Simulation summary

## tetragonal LaAg6Ga2 (space group P4/mmm)
r2SCAN meta-GGA results
resistivity–mean free path product along the worst axis: 16.0 ×10⁻¹⁶ Ω m²

## orthorhombic Ca5ScMg6 (space group Immm)
r2SCAN meta-GGA results
resistivity–mean free path product along the worst axis: 16.2 ×10⁻¹⁶ Ω m²

## monoclinic Ag2GaSe3 (space group Cc)
r2SCAN+rVV10 results
resistivity–mean free path product along the worst axis: 44.9 ×10⁻¹⁶ Ω m²

## rhombohedral BaPdAgIn (space group R3m)
r2SCAN meta-GGA results
resistivity–mean free path product along the worst axis: 41.2 ×10⁻¹⁶ Ω m²